formula, space group, system, functional, result
χ-Co3W, -, +3% isotropic strain within the (10-10) plane, CHGNet 0.3.0 (machine-learned potential), lowest optical phonon frequency at Γ (imaginary shown as negative) 77.90 cm⁻¹
Ga6PAs5, C2, -, PET-OMat-S (machine-learned potential), lowest optical phonon frequency at Γ (imaginary shown as negative) 72.70 cm⁻¹
Pt2AuCu3 intermetallic, P4/mmm, -, hybrid DFT (HSE06), lowest optical phonon frequency at Γ (imaginary shown as negative) 82.49 cm⁻¹
Hf2WIn, P4/mmm, -, DFT (PBEsol), lowest optical phonon frequency at Γ (imaginary shown as negative) 99.79 cm⁻¹; ab-plane electron-phonon resistivity at room temperature 24.49 micro-ohm cm; ρ_ph(300 K) along c 36.92 micro-ohm cm; λ 0.414; mean free path l_e of conduction electrons at room temperature 6.114 nm
SO3, P21/c, -, r²SCAN+D3(BJ), lowest optical phonon frequency at Γ (imaginary shown as negative) 48.00 cm⁻¹
CsRbHgF6, P3m1, -, DFT (PBEsol), lowest optical phonon frequency at Γ (imaginary shown as negative) -31.03 cm⁻¹
ordered InTe0.5S0.5, R3m, -, DFT (PBEsol), lowest optical phonon frequency at Γ (imaginary shown as negative) 69.79 cm⁻¹
Bi2CrAlO6, R3, -, hybrid DFT (HSE06), lowest optical phonon frequency at Γ (imaginary shown as negative) 78.43 cm⁻¹